DFT results

With r²SCAN, we obtain for La4SnPbO10 (P2/m) (+1.5% uniaxial strain along [010]) an average volume per atom of 14.0 Å3/atom.
Calculations on KLi(NH2)2 (Pnma, #62) with r2SCAN+rVV10 yield an effective electron mass in the b direction of 0.48 m₀, a m_e* along c of 0.52 m₀ and an electron effective mass along a of 0.56 m₀.
With r2SCAN+rVV10, we obtain for AgTe2Se4 (P-1) a normalized first moment of the occupied Se 4p projected density of states about E_F of -3.07 eV.
With optPBE-vdW, we obtain for ScFeAl2 (Cmcm, #63) (AFM stacking of FM (100) layers) a magnetic moment of 0.00 μB per atom.
With r²SCAN, we obtain for EuAu3 (Cmcm, #63) an average net Bader charge per Eu atom of 1.49 e and an average net Bader charge per Au atom of -0.50 e.
Calculations on positive charge carriers (holes) in α-gallium(III) fluoride with HSE06 + SOC (remark: The holes are so heavy that they may hop rather than move in bands, which the calculation assumes) yield a highest power factor normalised by the relaxation time at 300 K of 24 ×10¹⁰ W/(m K² s), a highest power factor normalised by the relaxation time at 600 K of 26 ×10¹⁰ W/(m K² s) and a highest power factor normalised by the relaxation time at 900 K of 24 ×10¹⁰ W/(m K² s).
Calculations on PdIn6 (P4/mmm) with r²SCAN yield a CIE L* of 94, a CIE a* of 0.00, a CIELAB b* (+ yellow, − blue) of 1 and a C* of 1.
With r²SCAN, we obtain for Rb3Sc(OH)6 (R-3c, #167) a hole effective mass in the ab plane of 9.4 m₀ and a hole effective mass along c of 15 m₀.
Calculations on GeSi2Te5 (P2_1/c, #14) with HSE06+D3 yield an E_f of -0.04 eV atom⁻¹.
With r²SCAN, we obtain for Sr2Ir5Si4 (Fmmm) an imaginary part of the dielectric constant due to interband transitions at 0.5 eV of 45, an imaginary part of the dielectric constant due to interband transitions at 0.75 eV of 27, an imaginary part of the dielectric constant due to interband transitions at 1 eV of 20, an imaginary part of the dielectric constant due to interband transitions at 1.25 eV of 18, an imaginary part of the dielectric constant due to interband transitions at 1.5 eV of 16 and an imaginary part of the dielectric constant due to interband transitions at 2 eV of 12.
Calculations on LiO4Cl (I-42m, #121) with r²SCAN yield a calculated band gap of 6.89 eV.
With r2SCAN+rVV10, we obtain for Sr4SbP2 (I-42d, #122) an electric field gradient V_zz at Sr of -3.10 ×10²¹ V/m², a strontium electric field gradient (EFG) asymmetry parameter of 0.94, a magnitude of C_Q(Sr) of 22.8 MHz, a position of the highest-frequency peak in the strontium NQR spectrum of 3.52 MHz, an electric field gradient V_zz at Sb of 5.29 ×10²¹ V/m² and an antimony electric field gradient (EFG) asymmetry parameter of 0.00.